formula, symmetry, theory, result
TaNbNiP, P21/m, r²SCAN, Ni–P nearest-neighbor distance 2.19 Å; Nb–P nearest-neighbor distance 2.59 Å; Ta–P nearest-neighbor distance 2.59 Å
monoclinic K2Pb2US6, "C2/m, monoclinic", r²SCAN+rVV10, U–S nearest-neighbor distance 2.54 Å; Pb–S nearest-neighbor distance 2.89 Å; K–S nearest-neighbor distance 3.16 Å